{"compound": "Zr2Zn2In", "space_group": "P4/mbm", "method": "r2SCAN", "Fermi-level density of states [per eV per atom]": 0.42}
{"compound": "Sr₃ScCrO₆", "space_group": "R3̄c", "method": "r²SCAN+U", "energy offset ΔE to the next same-spin valence band [eV]": 0.00}
{"compound": "HfTiB3", "space_group": "Cmcm", "method": "r2SCAN", "unscreened Drude plasma energy [eV]": 4.09, "minimum Drude plasma frequency over polarization directions [eV]": 3.22, "energy of the lowest-lying plasmon [eV]": 22.06, "solar absorptance at zero transmittance [%]": 47, "daylight transmittance of a 10 nm film [%]": 23, "width of the energy range where the principal components of Re ε differ in sign [eV]": 0.00}
{"compound": "AgCdInSe3", "space_group": "Cm", "system": "Co on In's site", "method": "r²SCAN+rVV10 with HSE06 band edges", "number of unpaired electrons in the 0 charge state": 4, "number of unpaired electrons in the -1 charge state": 3}
{"compound": "Ba₂Au₄Ge₃Sb", "space_group": "P4̄m2", "method": "r2SCAN", "reflectivity for light of wavelength 450 nm [%]": 49, "reflectivity for light of wavelength 550 nm [%]": 47, "reflectivity for light of wavelength 633 nm [%]": 48, "reflectivity for light of wavelength 650 nm [%]": 50}
{"compound": "MnPtCuAl", "system": "film, in (110) orientation,, around 11 angstroms thick, outermost aluminum swapped out for indium", "method": "PBEsol", "average nearest-neighbor distance [Å]": 2.555, "thickness between the outermost atoms [Å]": 9.233, "minimum distance d_min from a substitution site to any atom in the rest of the slab [Å]": 2.674}
{"compound": "L10 CuAu", "system": "(0 0 1) facet, top layer Cu, then Au and, on the other side, top layer Au, then Cu", "method": "r2SCAN", "mean specific surface energy [J/m²]": 1.42, "azimuthally averaged mean surface stress (tensile > 0) [N/m]": 1.8}
{"compound": "Sr2Fe2OS2F2", "space_group": "I4/mmm", "method": "r2SCAN", "ΔH_f [eV per atom]": -2.38}
{"compound": "Zn5Ge", "space_group": "C2/m", "method": "PBEsol", "lowest zone-centre optic mode frequency (negative when imaginary) [cm⁻¹]": 75.73}
{"compound": "AgPb2Br5", "space_group": "C2/c", "system": "holes", "method": "HSE06 + spin-orbit coupling", "Seebeck coefficient at 900 K and a carrier concentration of 1e+18 cm⁻³ [μV K⁻¹]": 652, "Seebeck coefficient at 900 K and a carrier concentration of 1e+19 cm⁻³ [μV K⁻¹]": 454, "Seebeck coefficient at 900 K and a carrier concentration of 1e+20 cm⁻³ [μV K⁻¹]": 257, "Seebeck coefficient at 900 K and a carrier concentration of 1e+21 cm⁻³ [μV K⁻¹]": 80}
{"compound": "TiV₂Cr", "space_group": "P4/mmm", "method": "r2SCAN", "lattice parameter a [Å]": 2.943, "cell length c [Å]": 6.310, "ρ [g/cm³]": 6.129, "average nearest-neighbor distance [Å]": 2.557}
{"compound": "TaNb₃Te₈", "space_group": "P6̄m2", "method": "r²SCAN+rVV10", "calculated electronic band gap [eV]": 0.00}